Simulation summary

MnCdAl2 (space group I4/mmm) by HSE06 (remark: not the ground state; doubtful) -> cell volume 143.8 Å³, number of formula units Z 2, volume per atom 17.97 Å³
Co$_{10}$Fe$_{2}$NaCs$_{2}$As$_{36}$ (space group P$\bar{3}$) by r²SCAN -> cell volume (51 atoms) 867.0 Å³, volume per atom 17.00 Å³
Sn$_{4}$SSe$_{2}$Te (space group P4/mmm) by r²SCAN -> cell volume 223.4 Å³, number of formula units Z 1
CsSiSe$_{3}$ (space group P$\bar{1}$) by PBEsol -> cell volume 315.7 Å³, number of atoms in the cell 10
Ag2GeTe3 (space group Cmc21) by r²SCAN -> cell volume 752.0 Å³, number of atoms in the cell 24
Cu$_{2}$Ru$_{3}$Si$_{5}$ (space group R$\bar{3}$m) by PBEsol -> cell volume (hexagonal axes, 30 atoms) 372.7 Å³
Mo$_{3}$Cl$_{7}$ (space group C2/m) by r²SCAN+U+rVV10 -> cell volume 1059 Å³, number of formula units Z 4
hexagonal AlCe$_{3}$ by rev-vdW-DF2 -> cell volume 200.9 Å³, number of formula units Z 2
HgPtRb$_{2}$ (space group Fm$\bar{3}$m) by r²SCAN -> cell volume 531.0 Å³, number of formula units Z 4
TaZrSi$_{2}$ (space group P4/mmm) by PET-OMat-S (machine-learned potential) -> cell volume 72.89 Å³, number of formula units Z 1
Au3Y3Se4S2 (space group R3) by r²SCAN -> cell volume (hexagonal axes, Z = 3) 945.0 Å³
SrSnO$_{3}$ (strontium tin oxide) (space group R$\bar{3}$) by PBEsol -> cell volume (hexagonal axes, 30 atoms) 440.9 Å³